## PCl3 in P-1, no. 2
rVV10 results
lowest Γ-point phonon frequency excluding acoustic modes (imaginary reported as negative): 27.77 1/cm

## AuCu3Sr4 in Pmm2, no. 25
r²SCAN results
wavelength of the dip in reflectivity: 720 nm
dip reflectivity R_dip: 56 %

## YRu2GeSi in I4mm, +1% biaxial strain in the (001) plane
HSE results
lowest Γ-point phonon frequency excluding acoustic modes (imaginary reported as negative): 128.9 1/cm

## Pt4RhHf in C2/m, no. 12
r²SCAN results
Drude plasma energy ħΩ_p: 4.54 eV
root-mean-square Fermi velocity: 4.05 ×10⁵ m/s
interconnect figure of merit ρλ: 10.8 ×10⁻¹⁶ Ω m²
ω_p,min: 3.93 eV
ħω_p (max): 4.87 eV
figure of merit ρλ along the optimal transport axis: 9.30 ×10⁻¹⁶ Ω m²

## GeSiS4 in I-4, no. 82
r²SCAN results
electron effective mass: 1.00 m_0

## SrRhSn in P4/nmm, (100) surface, 11.2 Å film
MS-PBEl results
density of states within about 0.2 eV of the Fermi energy: 0.573 states/eV per atom

## LiCrCO7S in P21, no. 4
r²SCAN+U results
splitting between the top valence band and the next same-spin band: 0.09 eV

## BeGeAs2(101) surface in I-42d, no. 122
r²SCAN+rVV10 results
surface energy per unit area: 1.1 J m-2

## BeLa3Si3 in Imm2, no. 44
r²SCAN results
volume per atom: 24 Å^3/atom

## Fe4NbB2 in Cmmm, no. 65
r²SCAN results
magnetic moment: 1.3 μB per atom

## ZnBeSi2P4 in I-4, no. 82
r²SCAN results
per-axis rms displacement of Be atoms from equilibrium at 0 K: 0.067 Å
per-axis rms displacement of Zn atoms from equilibrium at 0 K: 0.044 Å
per-axis rms displacement of Si atoms from equilibrium at 0 K: 0.047 Å
per-axis rms displacement of P atoms from equilibrium at 0 K: 0.046 Å

## IrVSi in P-6m2, no. 187
r²SCAN results
DOS at the Fermi level: 0.64 per eV per atom